* La3PtIn (space group C2/m): r2SCAN elastic constant (C46) 4.6 GPa
* lithium hydrosulfide (space group Ama2): PET-OMAD-S (machine-learned potential) lowest optical phonon at the zone centre (negative if imaginary) 120.6 cm⁻¹
* BaAgP (space group P63/mmc), (10-11)-oriented surface, top layer a half-occupied layer of Ba, then Ag, from the bulk band edges: HSE06 surface electron affinity 1.58 eV
* Cu5Zn4In (space group P4/mmm): r2SCAN bulk modulus 125 GPa
* MnRhAs (space group P-62m), (11-21)-oriented surface, top layer 2 As, then 2 Mn and, on the other side, top layer RhAs, then Mn: r2SCAN mean surface energy 1.05 J/m², mean tensile surface stress averaged over directions 1.9 N/m
* SrNi4O8 (space group R-3m): r2SCANh magnetic moment 0.00 μB/atom
* Zr2TiRh5 (space group Pbam): r2SCAN electrons per atom (filled shells, Zr 4d) 2.9, band centre from the Fermi level (filled shells, Zr 4d) -3.08 eV, electrons per atom (filled shells, Ti 3d) 2.6, band centre from the Fermi level (filled shells, Ti 3d) -2.68 eV, electrons per atom (filled shells, Rh 4d) 8.3, band centre from the Fermi level (filled shells, Rh 4d) -2.81 eV
* YbTaH7 (space group P21/m): r2SCAN states at the Fermi level per eV per atom of its element (Yb 5d) 0.008, states at the Fermi level per eV per atom of its element (Yb 4f) 1.54, states at the Fermi level per eV per atom of its element (Ta 5d) 0.029, states at the Fermi level per eV per atom of its element (H 1s) 0.001